Compound & Space group & Theory & Result \\
\hline
CuMg(SO$_4$)$_2$ & P2$_1$/c, No. 14 & r2SCAN & volume of the unit cell 277.2 Å³; number of formula units Z 2; volume per atom 11.55 Å³ \\
BiInSe3 & R3m & HSE06+D3 & volume of the unit cell (hexagonal axes, Z = 3) 384.0 Å³ \\
IrCu$_2$ & P$\bar{3}$m1, No. 164 & HISS & conventional cell volume 38.21 Å³; number of formula units Z 1 \\
Rb$_2$SnCd$_2$Te$_4$ & C2/m, No. 12 & HSEsol & cell volume V 635.8 Å³; number of formula units Z 2 \\
Al4B2N2AsP3 & P1 & HSE06 & cell volume 169.6 Å³; number of formula units Z 1 \\
MoReP2 & P-3m1 & SCAN & unit cell volume (Z = 1) 56.41 Å³ \\
Ba3FeNb2O9 & P-3m1 & r2SCAN & unit-cell volume (Z = 1) 205.3 Å³ \\
ZrPd & Cmcm, No. 63 & HSEsol & cell volume V 147.4 Å³; number of formula units Z 4; volume per atom 18.43 Å³ \\